Within r2SCAN+rVV10, La<sub>6</sub>SnTe<sub>7</sub> in P-1 is found to have a unit cell volume (14 atoms) of 550.1 Å³ and a volume per atom of 39.29 Å³.

LaPO4 in I41/amd was studied in PBE, where its unit cell volume (24 atoms) equals 340.4 Å³.

gallium antimonide was studied in r²SCAN, where its unit cell volume equals 230.5 Å³ and its number of atoms in the cell equals 8.

Within r²SCAN, Na<sub>2</sub>CeN<sub>2</sub> in P-3m1 is found to have a unit cell volume (Z = 1) of 75.29 Å³.